Computed values

According to MS2, rock-salt yttrium monoantimonide (Fm-3m) has a computed energy gap of 0.00 eV. According to r2SCAN+U, trigonal LaCoTcO6 (P312) has an E(VB) − E(VB−1) in the spin channel of the valence-band maximum of 0.84 eV. According to HSE06, the point defect Ge_Te in a-TeO (atomic ratio Te:O = 33.3:66.7) (remark: this method missed its lab check; a learned potential made the glass; only 2 of 6 sites gave a value) has a SD of vertical charge transition level from E_VBM across defect sites (q: -1 → 0) of 0.34 eV, a SD of vertical charge transition level from E_VBM across defect sites (q: -1 → -2) of 0.25 eV and a SD of vertical charge transition level from E_VBM across defect sites (q: -2 → -1) of 0.06 eV. At the r2SCAN+U level, SrCr3Ti4O12 (Im-3) shows an E(VB) − E(VB−1) in the spin channel of the valence-band maximum of 0.00 eV. At the r2SCAN level, Ba2In4GaSn3 (P-4m2) shows a D(E_F) of 0.27 per eV per atom. At the LDA+SOC level, tetragonal WFePt2 (P4/mmm) shows a near-Fermi-level density of states (DOS, window half-width ≈ 0.4 eV) of 0.763 states/eV per atom, a largest on-site spin moment of 2.759 μB and a highest atom-resolved orbital moment m_L in absolute value of 0.073 μB. At the PBEsol level, cubic NaLaAuSb (F-43m) shows a lowest zone-center optical phonon frequency (negative if imaginary) of 53.80 cm^-1, an orientation-averaged phonon thermal conductivity at 300 K of 0.567 W/mK and an average lattice thermal conductivity of the isotopically pure crystal at 300 K of 0.567 W/mK. At the r2SCAN level, LaY2Au6 (Immm) shows a width of the hyperbolic frequency range of 0.00 eV and a mean interband ε″ (800–2500 nm) of 34. At the r2SCAN level, tetragonal Ti4CrNi3 (P4/mmm) (remark: doubtful: it includes the strain energy of another functional's geometry) shows a ΔH_f of -0.23 eV atom⁻¹. At the r2SCAN+rVV10 level, Fd-3m LaMg2(111) on P63/mmc Ru(0001) shows an ideal work of separation (W_sep) of 3.43 J/m2, a minimum interfacial distance of 2.43 Å and a Φ(film) − Φ(substrate) of -2.02 eV. At the r2SCAN level, tetragonal La2Ni4CuGe3 (P-4m2) shows a per-atom electron population of the occupied La(5d) states of 2.3, a mean energy of the filled lanthanum 5d states measured from the Fermi level of -2.72 eV, a per-atom electron population of the occupied La(4f) states of 0.2, a mean energy of the filled lanthanum 4f states measured from the Fermi level of -1.85 eV, a per-atom electron population of the occupied Ni(3d) states of 8.9 and a mean energy of the filled nickel 3d states measured from the Fermi level of -1.84 eV. At the PET-OMat-S (machine-learned potential) level, orthorhombic MoRh2Cu (Pmmm) shows a lowest zone-center optical phonon frequency (negative if imaginary) of 116.0 cm^-1. According to r2SCAN, orthorhombic Ba3Cu2O4Cl2 (Pmma) has a first-neighbor distance r(Cu–O) of 1.98 Å, a first-neighbor distance r(Cu–Cl) of 2.61 Å, a first-neighbor distance r(Ba–O) of 2.65 Å and a first-neighbor distance r(Ba–Cl) of 3.17 Å. According to HISS+SOC, the (101) facet of tetragonal Rb2TeO2F4 (I4/m) (5.1 Å thick film) has a computed energy gap of 6.52 eV. At the r2SCAN level, rhombohedral Ti2GaC (R-3m) shows an EFG V_zz (Ti) of 2.15 ×10²¹ V/m², an asymmetry parameter of the electric field gradient at Ti of 0.00, a modulus of the titanium nuclear quadrupole coupling e²Qq/h of 12.8 MHz, a highest pure quadrupole resonance frequency of titanium of 2.75 MHz, an EFG V_zz (Ga) of -16.5 ×10²¹ V/m² and an asymmetry parameter of the electric field gradient at Ga of 0.00. At the r2SCAN level, ZnSnAsP (Cc) shows an ω_max of 344 cm^-1, a frequency of the highest longitudinal optical (LO) mode at the Γ point of 344 cm^-1, an arithmetic mean of the phonon frequencies of 188 cm^-1, a Θ_D from the first moment of the phonon DOS of 361 K, a largest phonon DOS gap of 66 cm^-1 and a zero-point vibrational energy of 35.0 meV/atom. At the r2SCAN+rVV10 shifted to the HSE06 gap level, rhombohedral cesium tribromogermanate shows a refractive index in the long-wavelength limit of 2.27, an ε_inf of 5.13, a n(589 nm) of 2.57, a Δn(λ → ∞) of 0.021, a birefringence Δn at 589 nm of 0.054 and an E_onset (direct absorption, α = 1/μm) of 1.64 eV. At the PBEsol level, monoclinic ScSbTi4O11 (Cm) shows a lowest zone-center optical phonon frequency (negative if imaginary) of -103.5 cm^-1, a mean high-frequency relative permittivity of 6.364 and a long-wavelength refractive index n_∞ averaged over polarisation directions of 2.523. At the r2SCAN level, tetragonal InSn3 (I4/mmm) shows a ρ_calc of 7.23 g cm⁻³, a signed distance to the hull of all other phases (positive above) of 171 meV/atom, a cohesive energy of 2.87 eV atom⁻¹ and a D(E_F) of 0.42 per eV per atom. According to r2SCAN, the (11-21) facet of hexagonal Fe3GaGe2 (P6/mmm) has a surface formation energy of 1.65 J/m2. At the r2SCAN level, hexagonal CoZn2Si (P6_3/mmc) shows a modulus of the zinc nuclear quadrupole coupling e²Qq/h of 3.89 MHz, a highest pure quadrupole resonance frequency of zinc of 1.17 MHz, an EFG V_zz (Si) of 7.16 ×10²¹ V/m² and an asymmetry parameter of the electric field gradient at Si of 0.00. According to N12, tetragonal FePt2Ni (P4/mmm) has a near-Fermi-level density of states (DOS, window half-width ≈ 0.2 eV) of 1.198 states/eV per atom, a mean Fermi velocity ⟨v_F⟩ of 3.221 10⁵ m/s, a spin polarization near the Fermi level of -31.74 %, a largest on-site spin moment of 2.755 μB, a magneto-crystalline anisotropy energy per atom (positive values indicate an easy axis) of 1.644 meV/atom and a magnetocrystalline anisotropy energy density (positive for an easy axis) of 20.05 MJ/m³. According to r2SCAN+rVV10 with HSE06 band edges, the point defect Sb_Se in trigonal AlSiSe3 (P-31m) has an unpaired-electron count n_unp at a net charge of +1 of 0.00, an unpaired-electron count n_unp at a net charge of 0 of 1 and an unpaired-electron count n_unp at a net charge of -1 of 0.00. At the HSE06 level, fluorine hopping between interstitial positions in cuprite red copper oxide (Pn-3m) (-1 charge state) (remark: The lowest form's or the saddle's largest moves, in the smaller cell and then in HSE06, add up to over 0.8 Å, so HSE06's value is less sure) shows a migration barrier in all three dimensions of 0.23 eV. At the r2SCAN level, rhombohedral TlIrF6 (R-3) shows a μ_0M_s of 0.19 T. According to HSE06, orthorhombic ordered Si0.5Ge0.375Sn0.125 (Amm2) has a volume per atom of 22.7 Å³/atom. According to HSE06 + SOC, holes in Sc2S3 (C2/c) has a maximum S²σ/τ at 300 K of 8.6 ×10¹⁰ W/(m K² s), a maximum S²σ/τ at 600 K of 28 ×10¹⁰ W/(m K² s) and a maximum S²σ/τ at 900 K of 46 ×10¹⁰ W/(m K² s). At the r2SCAN+rVV10 level, In3SBr7 (P3m1) shows a m_e* of 0.32 m_e. According to LDA, monoclinic Bi2TeSeS (C2/m) has a m_e* of 0.10 m_e. At the r2SCAN+U shifted to the HSE06 gap level, NiTcF6 (R-3) shows a refractive index in the long-wavelength limit of 1.64, an ε_inf of 2.69, a n(589 nm) of 1.66, a Δn(λ → ∞) of 0.013, a birefringence Δn at 589 nm of 0.015 and a V_d of 43. According to r2SCAN + SOC, hole-type charge carriers in hexagonal Ba7Cl2F12 (P-6) (remark: The holes are so heavy that they may hop rather than move in bands, which the calculation assumes) has a Seebeck coefficient at 900 K and a carrier concentration of 1e+18 cm⁻³ of 796 μV K⁻¹, a Seebeck coefficient at 900 K and a carrier concentration of 1e+19 cm⁻³ of 598 μV K⁻¹, a Seebeck coefficient at 900 K and a carrier concentration of 1e+20 cm⁻³ of 400 μV K⁻¹ and a Seebeck coefficient at 900 K and a carrier concentration of 1e+21 cm⁻³ of 205 μV K⁻¹. According to r2SCAN+rVV10, the (110) facet of orthorhombic SrHgGeSe4 (Ama2) (terminated by 2 Se, with 2 Se and Hg beneath, from the bulk band edges) has a surface electron affinity of 4.17 eV.